DFT results

Crystal, Space group, Case, Method, Polycrystalline transverse sound velocity [km s⁻¹], ΘD (elastic) [K], expt.
marcasite-type RuAs2, Pnnm, -, PBEsol, 3.701, 478.4, -
Na2 Rb1, P-3m1, -, PBEsol, 0.972, 87.96, -
ordered Sn0.75Si0.25O2, Immm, -, rigid-ion Morse (force field), 4.227, 629.7, -
CsRb3Pd2C4, Cm, -, PET-OMAD-S (machine-learned potential), 1.800, 201.6, -
ordered Zn0.75Hg0.25Te, P-43m, -, PBEsol, 1.798, 193.9, -
ordered Sc0.5Al0.5N, P-4m2, (001) in-plane biaxial strain of -1.6%, PBEsol, 3.937, 575.0, -
SnGeO4, Cmmm, -, PBEsol, 3.997, 600.4, -
GaBAsSb, R3m, +0.8% biaxial strain in the (0001) plane, PBEsol, 3.194, 383.8, -
As4 La3 Sc1, Pm-3m, -, PBEsol, 2.685, 297.2, -
Ge3 Hf4 S4 Si1, I-42m, -, PET-OMAD-S (machine-learned potential), 2.914, 376.9, -
Hf4 I2 Mg1 N6 Zn1, I4/mmm, -, PET-OMat-S (machine-learned potential), 2.530, 339.2, -
ordered Al0.5In0.5Sb, P-4m2, -, PET-OMAD-S (machine-learned potential), 2.174, 227.8, -
3C-GeC, -, -, PET-OMAD-S (machine-learned potential), 4.893, 703.6, -
Rb6 Se1 Te2, Immm, -, PBEsol, 1.348, 124.1, -
ordered ZnSe0.5Te0.5, P-4m2, (001) in-plane biaxial strain of -3.6%, PBEsol, 2.087, 240.7, -
B8 Sc1 Y3, P6/mmm, -, PBEsol, 5.845, 849.8, -
wurtzite AlN, P63mc, +1% biaxial strain in the (0001) plane, PBEsol, 6.064, 911.0, "unstrained AlN (wurtzite, P63mc): transverse speed of sound = 6333 m/s, Debye temperature = 680 °C"
SnGe, P-3m1, -, PBEsol, 1.962, 213.6, -
CuAu-ordered InGaP2, P-4m2, +1.5% biaxial strain in the (001) plane, PBEsol, 2.986, 348.0, -
As4 Cd1 Li4 Zn3, P-43m, -, PET-OMAD-S (machine-learned potential), 2.775, 350.6, -
Al1 Cu3 In2 O6, C2/m, -, PET-OMAD-S (machine-learned potential), 2.966, 429.3, -
Ru4 Sc1 Ti3, Im-3m, -, PBEsol, 3.523, 479.8, -
Ir1 Ru3, Pm-3m, -, PET-OMAD-S (machine-learned potential), 3.927, 542.5, -
Cl1 Cs1 I2 Pb1, P4/mmm, -, PBE, 1.340, 122.5, -
Al4 Ni3 Os1, Im-3m, -, PET-OMAD-S (machine-learned potential), 3.264, 470.5, -
ordered HgSe0.25S0.75, P-43m, -, PET-OMAD-S (machine-learned potential), 1.348, 152.7, -
ordered YCd0.5Hg0.5, P4/mmm, -, PET-OMAD-S (machine-learned potential), 1.775, 202.8, -
Ge1 Hf2 O8 Si1, P-1, -, MACE-MPA-0+D3(BJ) (machine-learned potential), 3.847, 584.0, -
L12 AgPt3, Pm-3m, -, PET-OMAD-S (machine-learned potential), 1.854, 250.8, -
GaBP2, P3m1, +2% biaxial strain in the (0001) plane, PBEsol, 4.562, 593.2, -
ordered HgTe0.25Se0.75, P-43m, -, PBEsol, 1.310, 140.9, -
CuAu-ordered Al0.5Ga0.5As, P-4m2, -, PBEsol, 3.020, 352.2, -